r²SCAN predicts that CoSe4Zn3 [No. 115] has a cell volume V of 178.9 Å³ and a number of atoms in the cell of 8.

LC-ωPBE predicts that GeMoO8Y2 [No. 82] has a unit cell volume (24 atoms) of 283.5 Å³.

r²SCAN predicts that TeOF2 [P41] has a unit-cell volume of 246.1 Å³ and a number of formula units Z of 4.

GGA-PBEsol gives monoclinic cobalt monogermanide [No. 12] a unit cell volume (16 atoms) of 205.2 Å³.

r²SCAN predicts that Cu3O3Y [No. 167] has a cell volume (hexagonal axes) of 476.7 Å³ and a number of atoms in the cell of 42.

HSE gives InAl3P2Sb2 [Cmm2] a unit cell volume of 413.4 Å³ and a number of atoms in the cell of 16.

r²SCAN gives bcc niobium a unit cell volume of 36.58 Å³ and a number of atoms in the cell of 2.

GGA-PBEsol gives AlCaIr2Y [No. 5] a volume of the conventional unit cell of 197.6 Å³ and a number of formula units Z of 2.

r2SCAN+rVV10 gives BNiSb2 [No. 10] a unit cell volume (48 atoms) of 858.2 Å³.

r²SCAN gives AlAs5In4 [No. 44] a unit-cell volume of 544.8 Å³ and a number of formula units Z of 2.

GGA-PBEsol gives SnS2 (tin disulfide) [No. 227] a unit cell volume (Z = 16) of 1110 Å³.

PET-OMAD-S (machine-learned potential) predicts that Zr2Ni [I4/mcm] has a conventional cell volume of 212.1 Å³ and a number of atoms in the cell of 12.

PET-OMat-S (machine-learned potential) gives Al3RhSn2Ti3 [No. 189] a cell volume V (9 atoms) of 161.6 Å³.

PET-OMAD-S (machine-learned potential) gives RuAs4 [P-1] a volume of the conventional unit cell of 281.7 Å³ and a number of atoms in the cell of 15.

rVV10 gives SnHg4Se4Te [R3m] (remark: doubtful: two programs disagree under rVV10) a unit cell volume (hexagonal axes, 30 atoms) of 794.4 Å³.

r2SCAN+rVV10 gives ZnZr8 [No. 189] a cell volume V (Z = 1) of 198.6 Å³.

GGA-PBE predicts that AlInAsSb [Pmm2] has a volume of the conventional unit cell of 119.5 Å³ and a number of atoms in the cell of 4.

r²SCAN gives CaCe3P4 [No. 65] a volume of the unit cell of 407.7 Å³ and a number of formula units Z of 2.

r2SCAN+rVV10 gives Cd4MnS4Se [No. 82] a cell volume V of 497.8 Å³, a number of formula units Z of 2 and a volume per atom of 24.89 Å³.

r²SCAN gives Al5Bi4In2P3 [No. 160] a volume of the conventional unit cell (hexagonal axes, Z = 3) of 1193 Å³.

PET-OMat-S (machine-learned potential) predicts that CdCoFe14 [No. 65] has a volume of the conventional unit cell (Z = 2) of 386.7 Å³ and a volume per atom of 12.09 Å³.

r²SCAN predicts that MoPtRhV [No. 47] has a volume of the unit cell of 56.96 Å³ and a number of formula units Z of 1.

GGA-PBEsol gives Ge12SiSn [No. 160] a volume of the conventional unit cell (hexagonal axes, 42 atoms) of 982.3 Å³.

GGA-PBE predicts that Pd2Si (palladium silicide) [No. 225] has a cell volume V of 188.1 Å³ and a number of formula units Z of 4.

MACE-MPA-0 (machine-learned potential) predicts that Li4SiO4 (lithium orthosilicate) [No. 63] has a unit cell volume of 340.9 Å³, a number of formula units Z of 4 and a volume per atom of 9.470 Å³.

r2SCAN+rVV10 predicts that Mg3Pt2Cu [Cmmm] has a unit-cell volume (12 atoms) of 182.9 Å³.

r2SCAN-L predicts that Ga2N5Sc3 [No. 12] has a volume of the conventional unit cell of 213.8 Å³ and a number of formula units Z of 2.

GGA-PBEsol gives LiZnPO4 (lithium zinc phosphate) [No. 82] a volume of the unit cell (Z = 2) of 165.6 Å³ and a volume per atom of 11.83 Å³.

GFN1-xTB (tight binding) gives AlIn3P3Sb [No. 8] a cell volume V of 423.2 Å³, a number of formula units Z of 2 and a volume per atom of 26.45 Å³.

r2SCAN+rVV10 gives Cs3BAs2 [C2/c] a cell volume of 919.4 Å³ and a number of formula units Z of 4.

r²SCAN gives AgLa3Sn3 [No. 12] a volume of the conventional unit cell (28 atoms) of 833.8 Å³.

EAM (force field) gives NiPt [No. 166] a cell volume V (hexagonal axes) of 75.93 Å³, a number of atoms in the cell of 6 and a volume per atom of 12.66 Å³.